DFT results

AgSi2BO6 (space group No. 15), at 600 K / r2SCAN / lattice thermal conductivity κL in the a direction 2.6 W/(m K) / lattice thermal conductivity along [010] 1.8 W/(m K) / κ_lat (c axis) 3.6 W/(m K)
Sr2Au3Al (space group No. 25) / r2SCAN / principal EFG component Vzz at the Al site 3.92 ×10²¹ V/m² / η of the EFG at Al 0.18 / magnitude of the Al quadrupole coupling constant 13.9 MHz / highest Al NQR frequency 4.14 MHz
a-Ti0.48La0.35Hf0.17O1.825 / r²SCAN+rVV10 (remark: a learned potential made the glass) / k_min(300 K) in the Cahill-Pohl model 0.92 W/(m K) / Cahill minimum lattice thermal conductivity κ_min at high temperature 1.0 W/(m K) / longitudinal elastic wave speed 5.06 km/s / shear-wave velocity VS 2.62 km/s
defect chalcopyrite ZnGa2Se4 (space group I-4) / r²SCAN+rVV10 / formation energy from the elements -0.76 eV/atom
ordered LaAg2In0.5Ga1.5 (space group No. 115) / r2SCAN / width of the energy range where the principal components of Re ε differ in sign 0.00 eV / average interband ε₂ between 800 and 2500 nm 31
Ag2TeF6 (space group R-3) / rVV10 / bulk elastic modulus 30 GPa
Rb3TlBr4 (space group No. 139) / r²SCAN+rVV10 / formation energy from the elements -1.72 eV/atom
Ta2TiMoSi4 (space group Pmm2), -0.5% uniaxial strain along [010] / r2SCAN / mean density of states in a window of roughly ±0.2 eV centred on EF 0.401 states/eV per atom / strain-induced change in total energy 0.269 meV per atom / uniaxial normal stress (compression negative) -1.011 GPa
Ti8ON4 (space group No. 115) / r2SCAN (remark: metallic, and in good metals electrons carry most of the heat) / electronic thermal conductivity κe at 300 K estimated using the Wiedemann-Franz law 8.6 W/(m K) / Pugh's ratio B/G 2.42 / longitudinal speed of sound 8.08 km/s / transverse speed of sound 4.17 km/s / mean sound speed 4.67 km/s / ΘD 616 K / minimum lattice thermal conductivity 1.8 W/(m K)
moncheite (platinum ditelluride), -2.4% biaxial strain in the (0001) plane, other dimensions held / PBEsol / mean density of states in a window of roughly ±0.2 eV centred on EF 0.436 states/eV per atom / average band velocity magnitude at EF 6.192 10⁵ m/s / strain-induced change in total energy 19.99 meV per atom / direction-averaged in-plane stress σip (positive for tension) -5.801 GPa
Y3PdSi2 (space group No. 62) / r2SCAN / formation energy from the elements -0.90 eV/atom
Bi4V2O11 (space group No. 2), Ni_V defect / r²SCAN with HSE06 band edges / transition level ε(3−/2−) measured from the VBM 1.85 eV / transition level ε(3−/2−) measured down from the CBM 1.45 eV